Computed values

When IrInO₄ [#13] is calculated with r2SCAN, the E_f is -1.14 eV/atom.